a-Fe-B-Ni (10 at.% B and 7 at.% Ni, balance Fe) was studied in r²SCAN (remark: a learned potential made the glass), where its density ρ equals 7.57 g/cc. Sn4Ir3O14 [Cmmm] was studied in r²SCAN, where its density ρ equals 8.81 g/cc, its energy above the convex hull of competing phases equals 30 meV per atom, its cohesive energy E_c equals 4.98 eV/atom and its electronic density of states at the Fermi level N(E_F) equals 0.22 per eV per atom. hexagonal Zr2CrN [#194] was studied in r²SCAN (remark: not the ground state), where its density ρ equals 6.374 g/cc, its mean nearest-neighbour distance equals 2.447 angstrom, its lattice constant a equals 3.210 angstrom, its c-axis length equals 14.51 angstrom and its ⟨d⟩ from the Zr site to its 3 NNs equals 2.278 angstrom. rhombohedral Ta5Ga2C3 [#166] was studied in r²SCAN, where its density ρ equals 13.26 g/cc, its energy above the convex hull of competing phases equals 0 meV per atom, its cohesive energy E_c equals 7.44 eV/atom and its electronic density of states at the Fermi level N(E_F) equals 0.20 per eV per atom. Within GGA-PBEsol, Hf2Te [Cmcm] is found to have a density ρ of 12.69 g/cc, a mean nearest-neighbour distance of 2.968 angstrom, a lattice constant a of 3.591 angstrom, a unit-cell parameter b of 14.36 angstrom, a c-axis length of 4.917 angstrom and a ⟨d⟩ from the Hf site to its 10 NNs of 3.066 angstrom. Within r²SCAN, Co21Sn2B6 [Fm-3m] is found to have a density ρ of 8.80 g/cc. orthorhombic BaCaMgTe3 [#63] was studied in r2SCAN+rVV10 (remark: elastically unstable), where its density ρ equals 4.74 g/cc. Within r²SCAN, Mn4Al9 [Fmm2] is found to have a density ρ of 4.04 g/cc, a cohesive energy E_c of 3.64 eV/atom and an electronic density of states at the Fermi level N(E_F) of 0.445 per eV per atom. Within r2SCAN+rVV10, ZnSe [Amm2] is found to have a density ρ of 5.12 g/cc, an energy above the convex hull of competing phases of 44 meV per atom and a cohesive energy E_c of 2.98 eV/atom. Experimentally, ZnSe (F-43m) has a cohesive energy of 125 kcal/mol. Experimentally, ZnSe (zincblende, F-43m) has a density of 5.27 g/cm³. Within r2SCAN+rVV10, non-crystalline tantalum silicon strontium oxide (Ta0.59Si0.31Sr0.1O2.195) (remark: a learned potential made the glass) is found to have a density ρ of 5.618 g/cc, a modulus of elasticity of 73.189 GPa, a cation coordination number (mean) of 5.180, an average bond length of 1.961 angstrom and a formation energy E_f of -3.036 eV/atom. tetragonal BaCu4As3 [#123] was studied in r²SCAN, where its density ρ equals 6.79 g/cc, its energy above the convex hull of competing phases equals 28 meV per atom, its cohesive energy E_c equals 3.66 eV/atom and its electronic density of states at the Fermi level N(E_F) equals 0.41 per eV per atom. orthorhombic BaAuGa2 [#63] was studied in r²SCAN, where its density ρ equals 7.931 g/cc, its mean nearest-neighbour distance equals 2.849 angstrom, its lattice constant a equals 4.359 angstrom, its unit-cell parameter b equals 12.47 angstrom, its c-axis length equals 7.296 angstrom and its ⟨d⟩ from the Au site to its 6 NNs equals 2.656 angstrom. orthorhombic TlCuThSe3 [#63] was studied in r²SCAN, where its density ρ equals 7.33 g/cc, its energy above the convex hull of competing phases equals -36 meV per atom and its cohesive energy E_c equals 4.49 eV/atom. Within rev-vdW-DF2, MoTeSe [P-3m1] is found to have a density ρ of 7.32 g/cc and an energy above the convex hull of competing phases of 27 meV per atom. orthorhombic La3IrAu [#63] was studied in r²SCAN (remark: elastically unstable), where its density ρ equals 8.80 g/cc. Within r²SCAN, orthorhombic KBiF4 [#62] is found to have a density ρ of 5.98 g/cc, an energy above the convex hull of competing phases of -17 meV per atom and a cohesive energy E_c of 3.90 eV/atom. monoclinic ZrW2MoSi4 [#12] was studied in r²SCAN, where its density ρ equals 8.824 g/cc, its mean nearest-neighbour distance equals 2.478 angstrom, its lattice constant a equals 9.151 angstrom, its unit-cell parameter b equals 4.210 angstrom, its c-axis length equals 6.569 angstrom and its ∠(a, c) of the conventional cell equals 97.11 deg. Zr6NiTe2 [P-62m] was studied in r²SCAN, where its density ρ equals 7.47 g/cc, its energy above the convex hull of competing phases equals -52 meV per atom, its cohesive energy E_c equals 5.47 eV/atom and its electronic density of states at the Fermi level N(E_F) equals 0.50 per eV per atom. Within r²SCAN, a-Cu-Zr (42 at.% Zr, balance Cu) (remark: a learned potential made the glass) is found to have a density ρ of 7.58 g/cc. Within r2SCAN+rVV10, non-crystalline Ge-S-Te (35 at.% S and 30 at.% Te, balance Ge) (remark: a learned potential made the glass) is found to have a density ρ of 4.19 g/cc. tetragonal VFe7RuPd [#99] was studied in r²SCAN, where its density ρ equals 8.65 g/cc, its energy above the convex hull of competing phases equals 50 meV per atom, its cohesive energy E_c equals 4.83 eV/atom and its electronic density of states at the Fermi level N(E_F) equals 0.63 per eV per atom. orthorhombic Ni4ZnGa3 [#65] was studied in r²SCAN, where its density ρ equals 8.93 g/cc, its energy above the convex hull of competing phases equals 20 meV per atom, its cohesive energy E_c equals 3.93 eV/atom and its electronic density of states at the Fermi level N(E_F) equals 0.46 per eV per atom. Within r2SCAN+rVV10, Ba2PtZn [R3m] is found to have a density ρ of 6.06 g/cc. monoclinic Au6In2Sn [#12] was studied in r²SCAN, where its density ρ equals 14.1 g/cc. Within r²SCAN, monoclinic Y3Au4Al7 [#12] is found to have a density ρ of 7.75 g/cc, an energy above the convex hull of competing phases of -16 meV per atom, a cohesive energy E_c of 4.41 eV/atom and an electronic density of states at the Fermi level N(E_F) of 0.28 per eV per atom. orthorhombic ZrGeTe4 [#36] was studied in vdW-DF-cx, where its density ρ equals 6.51 g/cc and its energy above the convex hull of competing phases equals -4 meV per atom. monoclinic Sc5Ga3 [#12] was studied in r²SCAN, where its density ρ equals 4.31 g/cc, its energy above the convex hull of competing phases equals 9 meV per atom, its cohesive energy E_c equals 4.18 eV/atom and its electronic density of states at the Fermi level N(E_F) equals 0.80 per eV per atom. non-crystalline Te-Ge-In (25 at.% Ge and 18 at.% In, balance Te) was studied in r2SCAN+rVV10 (remark: a learned potential made the glass), where its density ρ equals 5.626 g/cc, its modulus of elasticity equals 26.784 GPa, its average CN equals 3.153, its average bond length equals 2.798 angstrom and its formation energy E_f equals -0.113 eV/atom. Within r²SCAN, monoclinic Ta6C5 [#12] is found to have a density ρ of 14.45 g/cc, an energy above the convex hull of competing phases of -11 meV per atom, a cohesive energy E_c of 8.52 eV/atom and an electronic density of states at the Fermi level N(E_F) of 0.30 per eV per atom. Within r2SCAN+rVV10, Ag2HgSnSe2S2 [C2] is found to have a density ρ of 6.11 g/cc, an energy above the convex hull of competing phases of 29 meV per atom and a cohesive energy E_c of 3.04 eV/atom. Within r²SCAN, monoclinic Mg2Ag4Zn3 [#12] is found to have a density ρ of 7.53 g/cc. Within r2SCAN+rVV10, amorphous Ge32As13Se55 (remark: a learned potential made the glass) is found to have a density ρ of 4.472 g/cc, a modulus of elasticity of 20.595 GPa, an average CN of 2.773, an average bond length of 2.416 angstrom and a formation energy E_f of -0.136 eV/atom.